With r2SCAN, we obtain for thallium(I) orthovanadate (space group Imm2) a cell volume (16 atoms) of 314.7 Å³ and a volume per atom of 19.67 Å³. With r2SCAN, we obtain for CoPt3Mn4 (space group C2/m) (remark: not the ground state) a unit cell volume (16 atoms) of 233.0 Å³. Calculations on Rb8Zn4Ge4O15(O2) (space group P2_1) with r2SCAN yield a cell volume of 1081 Å³, a number of formula units Z of 2 and a volume per atom of 16.38 Å³. Calculations on B1 lead sulphide with PBEsol yield a unit-cell volume (Z = 4) of 205.1 Å³. Calculations on SrCu2O3 (space group Cmmm) with r2SCAN yield a cell volume V (Z = 2) of 158.3 Å³. Calculations on chalcopyrite lithium indium ditelluride with PBEsol yield a unit cell volume (16 atoms) of 518.3 Å³ and a volume per atom of 32.39 Å³. With MS1, we obtain for PdAg5 (space group P2/m) a unit-cell volume of 99.30 Å³ and a number of atoms in the cell of 6. Calculations on LiPtIn2 (space group Fm-3m) with r2SCAN yield a cell volume V of 280.0 Å³ and a number of formula units Z of 4. With PBEsol, we obtain for SrCaLi2Sn2 (space group P-3m1) a cell volume V of 156.6 Å³ and a number of formula units Z of 1. With HSE06, we obtain for Ca4Bi2O (space group I4/mmm) a volume of the conventional unit cell (14 atoms) of 371.5 Å³. With PBEsol, we obtain for ZrNb3Sn2C2 (space group P3m1) a cell volume V (8 atoms) of 127.8 Å³ and a volume per atom of 15.97 Å³. Calculations on FeCoRhSbAs4 (space group Pc) with r2SCAN+rVV10 yield a unit-cell volume (Z = 8) of 1076 Å³.